Simulation summary

SnAg2AsTe4 (P2/m, no. 10) by r2SCAN+rVV10 -> elastic modulus c44 33.4 GPa, elastic modulus c55 33.0 GPa, elastic modulus c66 29.7 GPa, elastic modulus c15 -12.7 GPa, elastic modulus c25 12.1 GPa, elastic modulus c35 0.2 GPa